Computed values

IrRh<sub>3</sub>La<sub>2</sub>Ge<sub>4</sub> [P-4m2] by DFT-r2SCAN => volume-normalised absorption cross-section of a small spherical particle in water over 400–700 nm 16 μm²/μm³, volume-normalised absorption cross-section of a small spherical particle in water over 700–1350 nm 6.8 μm²/μm³
ordered Zr<sub>0.5</sub>Ti<sub>0.5</sub>Bi<sub>2</sub> [I422] by r2SCAN+rVV10 => volume-normalised absorption cross-section of a small spherical particle in water over 400–700 nm 8.8 μm²/μm³, volume-normalised absorption cross-section of a small spherical particle in water over 700–1350 nm 3.2 μm²/μm³
ZnCo<sub>9</sub>V<sub>2</sub> [P4/mmm] by DFT-r2SCAN => volume-normalised absorption cross-section of a small spherical particle in water over 400–700 nm 8.9 μm²/μm³, volume-normalised absorption cross-section of a small spherical particle in water over 700–1350 nm 2.8 μm²/μm³
ordered Hf<sub>0.25</sub>Ti<sub>0.75</sub>Fe [P4/mmm] by DFT-r2SCAN => volume-normalised absorption cross-section of a small spherical particle in water over 400–700 nm 6.8 μm²/μm³, volume-normalised absorption cross-section of a small spherical particle in water over 700–1350 nm 2.7 μm²/μm³
In<sub>4</sub>LaSr [F-43m] by DFT-r2SCAN => volume-normalised absorption cross-section of a small spherical particle in water over 400–700 nm 14 μm²/μm³, volume-normalised absorption cross-section of a small spherical particle in water over 700–1350 nm 4.3 μm²/μm³
CuPd<sub>8</sub>Y<sub>3</sub> [R3m] by DFT-r2SCAN => volume-normalised absorption cross-section of a small spherical particle in water over 400–700 nm 16 μm²/μm³, volume-normalised absorption cross-section of a small spherical particle in water over 700–1350 nm 5.8 μm²/μm³
HgPd<sub>5</sub>P [P4/mmm] by DFT-r2SCAN => volume-normalised absorption cross-section of a small spherical particle in water over 400–700 nm 17 μm²/μm³, volume-normalised absorption cross-section of a small spherical particle in water over 700–1350 nm 5.0 μm²/μm³
In<sub>3</sub>Sc<sub>4</sub>Ge [Pmm2] by DFT-r2SCAN => volume-normalised absorption cross-section of a small spherical particle in water over 400–700 nm 18 μm²/μm³, volume-normalised absorption cross-section of a small spherical particle in water over 700–1350 nm 8.0 μm²/μm³
AuAg<sub>4</sub>Pd [C2/m] by DFT-r2SCAN => volume-normalised absorption cross-section of a small spherical particle in water over 400–700 nm 30 μm²/μm³, volume-normalised absorption cross-section of a small spherical particle in water over 700–1350 nm 3.4 μm²/μm³
AlIr<sub>2</sub>Y<sub>2</sub> [C2/c] by DFT-r2SCAN => volume-normalised absorption cross-section of a small spherical particle in water over 400–700 nm 15 μm²/μm³, volume-normalised absorption cross-section of a small spherical particle in water over 700–1350 nm 5.4 μm²/μm³
Y2RuRh3Si4 [P-4m2] by DFT-r2SCAN => volume-normalised absorption cross-section of a small spherical particle in water over 400–700 nm 21 μm²/μm³, volume-normalised absorption cross-section of a small spherical particle in water over 700–1350 nm 5.7 μm²/μm³
AgMgLa [P-6m2] by DFT-r2SCAN => volume-normalised absorption cross-section of a small spherical particle in water over 400–700 nm 27 μm²/μm³, volume-normalised absorption cross-section of a small spherical particle in water over 700–1350 nm 3.9 μm²/μm³
Rh<sub>3</sub>H<sub>8</sub> [Pm-3m] by DFT-r2SCAN => volume-normalised absorption cross-section of a small spherical particle in water over 400–700 nm 28 μm²/μm³, volume-normalised absorption cross-section of a small spherical particle in water over 700–1350 nm 5.4 μm²/μm³
Pd<sub>4</sub>Ca<sub>3</sub>Ge<sub>4</sub> [Immm] by DFT-r2SCAN => volume-normalised absorption cross-section of a small spherical particle in water over 400–700 nm 28 μm²/μm³, volume-normalised absorption cross-section of a small spherical particle in water over 700–1350 nm 9.0 μm²/μm³
ZnAg<sub>4</sub>Ba<sub>5</sub> [P4/mmm] by DFT-r2SCAN => volume-normalised absorption cross-section of a small spherical particle in water over 400–700 nm 23 μm²/μm³, volume-normalised absorption cross-section of a small spherical particle in water over 700–1350 nm 16 μm²/μm³
Mg6RhCu2 [P-3m1] by DFT-r2SCAN => volume-normalised absorption cross-section of a small spherical particle in water over 400–700 nm 16 μm²/μm³, volume-normalised absorption cross-section of a small spherical particle in water over 700–1350 nm 4.2 μm²/μm³